Calculated properties

1. Pd<sub>8</sub>AgGe<sub>2</sub> [Immm, no. 71]: r2SCAN meta-GGA average QTAIM atomic volume of Pd 16.0 Å^3, average QTAIM atomic volume of Ag 14.9 Å^3, average QTAIM atomic volume of Ge 12.8 Å^3